DFT results

Formula  Space group  System  Theory  Remark  Result
cobalt silicide CoSi  No. 62  ε_biax = -1.2% in the (001) plane  MACE-MPA-0 (machine-learned potential)  -  softest optical mode frequency at q = 0 (negative if unstable) 151.7 cm-1
SmCsGeSe₄  No. 19  -  r²SCAN+rVV10 shifted to the HSE06 gap  4f levels left out  calculated absorption onset energy minus bandgap 0.18 eV; photon energy hν at the 10 per micron onset of direct absorption 3.18 eV; direct optical absorption coefficient α at λ = 589 nm 0.00 per μm; limiting efficiency of a 0.5-micrometre-thick solar cell based on the direct absorption spectrum 7.7 %
GeOSe  No. 14  -  r²SCAN+rVV10 shifted to the HSE06 gap  -  static refractive index n(0) 2.16; high-frequency relative permittivity 4.67; refractive index at 589 nm 2.27; birefringence in the long-wavelength limit 0.533; birefringence Δn at 589 nm 0.640; V-number 14
silver zirconium nitride AgZr₆N₄  No. 63  -  r2SCAN  -  Drude plasma frequency 2.84 eV; root-mean-square Fermi velocity 3.33 ×10⁵ m/s; product of resistivity and mean free path 22.4 ×10⁻¹⁶ Ω m²; minimum plasma energy ħω_p 2.55 eV; ωp,max 3.11 eV; ρλ product along the best axis 19.2 ×10⁻¹⁶ Ω m²
PbI₂Cl₂(311̄)  No. 15  -  r²SCAN+rVV10  -  surface energy γ 0.14 J/m2
barium indium oxide Ba₄In₂O  No. 141  -  r2SCAN  -  bulk modulus B0 32 GPa
silver mercury chloride Ag₂HgCl₆  No. 14  -  r²SCAN+rVV10  -  average net Bader charge per Ag atom 0.85 e; average net Bader charge per Hg atom 0.94 e; average net Bader charge per Cl atom -0.44 e
strontium calcium nickel silicide SrCaNiSi  No. 160  -  r²SCAN+rVV10  -  mean atomic volume 27.9 A^3/atom